Calculated properties

Q: What does the study of adsorption in HSE06 (starting from r2SCAN+rVV10's structures) give for CsCuHfS$_{3}$(0 1 0) surface (space group #63) (slab: large)?
A: The ΔE$_{ads}$(CO) at the HSE06 level is -0.16 eV.